Task: estimate the PBEsol, harmonic result for MgAgAs-type ScAuSn (element: Au).
Answer: DFT-PBEsol per-axis ⟨u²⟩^(1/2) of Au at T = 298 K 0.079 Å